First-principles data

r2SCAN+SOC run on Zr₄AgGa in I422, No. 97 finished: volume of the unit cell (Z = 2) = 249.2 Å³
r2SCAN meta-GGA run on InGa₃AsSb₃ in P3m1, No. 156 finished: unit cell volume = 230.9 Å³, number of formula units Z = 1
r2SCAN meta-GGA run on BaSrPb₄O₆ in Amm2, No. 38 finished: unit cell volume = 508.4 Å³, number of formula units Z = 2, volume per atom = 21.19 Å³
SCAN run on rock-salt AlN finished: unit cell volume = 65.31 Å³, number of atoms in the cell = 8
GGA-PBE run on MnP-type IrSi finished: volume of the unit cell = 115.4 Å³, number of atoms in the cell = 8
r2SCAN meta-GGA run on AgZn₂AlTe₄ in I4̄2m, No. 121 finished: unit cell volume (Z = 2) = 474.2 Å³
r2SCAN meta-GGA run on BaCa₂I₆ in P3̄1m, No. 162 finished: volume of the unit cell = 416.2 Å³, number of atoms in the cell = 9
r2SCAN meta-GGA run on Ca₃Al in P6̄m2, No. 187 finished: conventional cell volume (4 atoms) = 144.3 Å³, volume per atom = 36.08 Å³